DFT results

According to r²SCAN, TaPd5Pt6 (Immm) has a shear modulus of 74.7 GPa, a Young's modulus of 203 GPa, a Poisson ratio of 0.36, a density of 17.1 g/cm³, a hydrostatic bulk modulus of 234 GPa and a universal anisotropy index of 0.82.
According to HSE06 + SOC, holes in GaAlP2 (I-42d) has a Seebeck coefficient at 300 K (doping 1e+18 per cm³) of 544 μV/K, a Seebeck coefficient at 300 K (doping 1e+19 per cm³) of 349 μV/K, a Seebeck coefficient at 300 K (doping 1e+20 per cm³) of 175 μV/K and a Seebeck coefficient at 300 K (doping 1e+21 per cm³) of 50 μV/K.